Computed values

monoclinic Li2Ga7 in Cm, No. 8 by r2SCAN → largest coupling of a longitudinal thickness vibration 0.3 %, largest longitudinal piezoelectric strain coefficient 3.1 pC/N, largest longitudinal piezoelectric stress coefficient 0.28 C/m², largest transverse coefficient e31,f of a clamped film 0.27 C/m², largest longitudinal piezoelectric voltage coefficient 11.8 mV m/N, largest harvesting figure e31,f²/ε 0.3 GPa